Simulation summary

compound, space group, method, remark, result
CuAl, Pm-3m, MACE-MPA-0 (machine-learned potential), -, volume of the unit cell (Z = 1) 26.45 Å³
Sn3GeC4, Amm2, DFT-PBEsol, -, volume of the unit cell (16 atoms) 249.9 Å³
CaZnSe2, I-42d, MACE-MPA-0 (machine-learned potential), doubtful: it relaxed to a cell whose proportions differ from the given one's by over 8%, volume of the unit cell 432.0 Å³; number of formula units Z 4; volume per atom 27.00 Å³
VWAl, P3m1, TPSS, -, volume of the unit cell 43.74 Å³; number of atoms in the cell 3
PbVP2O8, C2/c, PBE+U, -, volume of the unit cell (48 atoms) 654.2 Å³
La2FeIn, P4/mmm, DFT-PBEsol, -, volume of the unit cell 99.41 Å³; number of formula units Z 1; volume per atom 24.85 Å³
TiFeCo4, F-43m, PET-OMat-S (machine-learned potential), -, volume of the unit cell 290.2 Å³; number of atoms in the cell 24
La2SiAs, Cmcm, r²SCAN+rVV10, -, volume of the unit cell 449.3 Å³; number of atoms in the cell 16
NaAgF6, R-3, DFT (LDA), -, volume of the unit cell (hexagonal axes) 295.2 Å³; number of formula units Z 3
Mg2MoInO6, R3, DFT (r2SCAN), -, volume of the unit cell (hexagonal axes) 332.4 Å³; number of atoms in the cell 30
SrCaAu2, Fm-3m, DFT (r2SCAN), -, volume of the unit cell 409.1 Å³; number of atoms in the cell 16; volume per atom 25.57 Å³
AlCr2TiN4, R-3m, DFT (r2SCAN), -, volume of the unit cell (hexagonal axes) 212.9 Å³; number of atoms in the cell 24